As measured, unstrained La2O3 (P-3m1) has a refractive index of 2. HSE06+BSE gives hexagonal La2O3 (space group P-3m1) (+5.4% shear strain between [1-100] and [0001]) (remark: doubtful) an EB of the lowest-lying direct exciton of 0.494 eV, a lowest bright exciton energy of 4.905 eV and a n at 589 nm including e–h interaction of 2.206.

r2SCAN gives Be4SiO6 (space group C222) a modulus of rigidity of 128 GPa and an elastic modulus of 311 GPa.